Ca2PoTe in P4/mmm by LDA → alloy formation enthalpy from the Fm-3m parent compounds CaPo and CaTe 6.020 meV per atom
CaMn3P2 in C2/m by r²SCAN → modulus of rigidity (G) 36.5 GPa, Young's modulus (Y) 89.0 GPa, ν 0.22, volumetric mass density 4.19 g/cm3, bulk modulus of elasticity 46.0 GPa, A_U 1.7
Ba4N2HI in R-3m by r2SCAN+rVV10 → m_e* in the ab plane 0.68 mₑ, electron effective mass along c 1.0 mₑ
orthorhombic InGa2AlAs4 in Amm2, orthorhombic, point defect Sn_{In}, site fraction 1/8 by r²SCAN → length of lattice vector a 4.090 angstrom, lattice constant b 8.194 angstrom, c-axis length 11.60 angstrom, mean dopant-site bond length (CN = 4) 2.608 angstrom, relative change in volume per atom 0.564 %
Cu2ZrF8 in I222 by r2SCAN and HSE06 → highest longitudinal piezoelectric constant e 0.05 C/m2, maximum longitudinal piezoelectric strain coefficient 0.7 pC/N, highest shear-mode piezoelectric charge coefficient 2.5 pC/N, magnitude of the piezoelectric charge constant under hydrostatic pressure 0.0 pC/N, max. longitudinal piezo voltage constant g 10.4 mV m/N, maximum thickness-mode electromechanical coupling coefficient k_t² 0.0 %
baddeleyite-type NbON in P2_1/c, monoclinic, point defect O_{i} by r2SCAN with HSE06 band edges → unpaired-spin count for q = +4 0.00, unpaired-spin count for q = +3 1, unpaired-spin count for q = +2 0.00, unpaired-spin count for q = +1 1, unpaired-spin count for q = 0 0.00, unpaired-spin count for q = -2 0.00
hexagonal HfN in P6_3/mmc, hexagonal by r²SCAN → E_f -1.87 eV/atom; vs measured: HfN (B1, Fm-3m): formation enthalpy = -88.2 kcal/mol (298 K)
orthorhombic SrPbGeO4 in P2_12_12_1, orthorhombic by r²SCAN → rms displacement of Ge along the a axis at 298 K 0.075 angstrom, rms displacement of Ge along the b axis at 298 K 0.078 angstrom, rms displacement of Ge along c at 298 K 0.072 angstrom, rms displacement of O along the a axis at 298 K 0.104 angstrom, rms displacement of O along the b axis at 298 K 0.104 angstrom, rms displacement of O along c at 298 K 0.111 angstrom
orthorhombic Pb2TiO4 in Pnma, orthorhombic, conduction electrons by HSE06 + SOC → thermopower at 600 K for a doping level of 1e+18 cm⁻³ -656 μV K⁻¹, thermopower at 600 K for a doping level of 1e+19 cm⁻³ -458 μV K⁻¹, thermopower at 600 K for a doping level of 1e+20 cm⁻³ -265 μV K⁻¹, thermopower at 600 K for a doping level of 1e+21 cm⁻³ -101 μV K⁻¹
trigonal TiTaSTe3 in P3m1, trigonal by HSEsol → N(E) within ~0.2 eV of E_F 0.508 states/eV per atom
a-Al2O3–La2O3–HfO2–Lu2O3 (27.2 mol% Al2O3, 20.8 mol% La2O3, 40 mol% HfO2, 12 mol% Lu2O3) by r2SCAN with HSE06's shift (remark: a learned potential made the glass) → theoretical optical band gap (Tauc) 5.546 eV, refractive index (633 nm) 1.936
rhombohedral InTe in R-3m, rhombohedral, atomically thin sheet, 1L by r2SCAN+D4+SOC → cleaving energy 0.19 J/m^2
orthorhombic Cu2CdSiSe2S2 in Fmm2, orthorhombic, p-type transport by r2SCAN + SOC (remark: The undoped crystal's own electrons and holes change the coefficient by 10 μV/K or more up to 10¹⁸ per cm³ at 900 K, and the second set's often at heavier doping and lower temperature too. Those values hang on the gap, and on giving electrons and holes the same relaxation time. r2SCAN usually makes a gap too narrow. HSE06 gives these bands a gap of 1.86 eV) → (S²σ/τ)_max at room temperature 31 ×10¹⁰ W/(m K² s), (S²σ/τ)_max at T = 600 K 67 ×10¹⁰ W/(m K² s), (S²σ/τ)_max at T = 900 K 84 ×10¹⁰ W/(m K² s)
orthorhombic SrAu2GeSe4 in I222, orthorhombic by r2SCAN and r2SCAN+rVV10 → n_a 2.942, refractive index n_b (E ∥ b) 2.500, n_c 2.755
monoclinic K2Ag2HgCl6 in C2/m, monoclinic by HSE06 → theoretical band gap E_g 3.24 eV
orthorhombic RhGa3 in Cmcm, orthorhombic by r²SCAN → superconducting pairing gap 0.23 meV, spread in the pairing gap Δ 42 %, London magnetic penetration depth 56 nm, coherence length ξ 370 nm, electronic heat capacity coefficient renormalised by electron-phonon coupling 4.5 mJ/(K² mol of formula units), density of states at the Fermi level for both spins 0.31 per eV per atom